First-principles data

A neutral Bi vacancy in a sheet of ZnBi2F12 (30-atom cell) was studied in DFT-LDA (remark: doubtful), where its CBM depth below vacuum equals 10.0 eV. F on O's site in zircon-type ScAsO4 (I41/amd) was studied in r²SCAN with HSE06 band edges, where its (+1/-1) defect level above the top of the valence band equals 3.61 eV and its (+1/-1) defect level below the bottom of the conduction band equals 2.39 eV. Within r²SCAN, monoclinic palladous sulfate (C2/c) is found to have a ∂Eg/∂p of 26.9 meV/GPa, a theoretical band-gap deformation potential dE_g/d ln V of -0.49 eV, a theoretical logarithmic volume derivative of the minimum direct bandgap of -0.55 eV and a bulk modulus of elasticity of 18.4 GPa. orthorhombic ordered Ga0.5Al0.5Sb (Pmm2) was studied in DFT-LDA, where its theoretical Eg^dir equals 0.478 eV. Within r²SCAN, rhombohedral CsTlPbCO3AtF (R3m) is found to have a ΔEf of -1.6 eV/atom. trigonal In7ZnMg4 (P-3m1) was studied in r²SCAN, where its minimum Zn–In interatomic distance equals 2.86 Å and its minimum Mg–In interatomic distance equals 3.05 Å. Within r²SCAN+rVV10 and r²SCAN, monoclinic Cd3Se2S (Cc) is found to have a largest longitudinal piezoelectric stress constant of 0.30 C/m2, a maximum longitudinal piezoelectric coefficient d33* of 6.6 pC/N, a maximum shear piezoelectric response d_shear of 11.5 pC/N, a magnitude of the hydrostatic piezoelectric strain constant of 0.0 pC/N, a maximum longitudinal piezoelectric voltage coefficient g33* of 75.8 mV m/N and a maximum piezoelectric coupling k² for the thickness mode of 1.2 %. Within r²SCAN, a (110)-oriented surface of tetragonal NbTi4C4 (I4/m) (outermost layer half a layer of Nb, subsurface TiC) is found to have an E_surf of 2.9 J/m^2. Within HSE, a (110)-oriented surface of orthorhombic In4PdLa (Cmcm) (film thickness 8.8 Å) is found to have a DOS within ~0.2 eV of EF of 0.539 states/eV per atom. Within r²SCAN+rVV10, tetragonal Sn4TeSe4 (I4/m) is found to have a Te 5p-band center vs. EF (occupied states) of -2.19 eV, a number of electrons in occupied 4p states per Se atom of 4.4 and a Se 4p-band center vs. EF (occupied states) of -3.15 eV. Within r²SCAN, orthorhombic RhMo3Ti4 (Pmmm) is found to have a reflectance (λ = 450 nm) of 54 %, a reflectance (λ = 550 nm) of 56 %, a reflectance (λ = 633 nm) of 59 % and a reflectance (λ = 650 nm) of 59 %. Within r²SCAN+rVV10, CsK2In3Br6 (C2/m) is found to have a number of electrons in occupied 5p states per Cs atom of 5.9, a DOS-weighted average of E − E_VBM over occupied Cs 5p states of -7.68 eV, a number of electrons in occupied 3p states per K atom of 6.0, a DOS-weighted average of E − E_VBM over occupied K 3p states of -13.06 eV, a number of electrons in occupied 5s states per In atom of 1.9 and a DOS-weighted average of E − E_VBM over occupied In 5s states of -2.61 eV.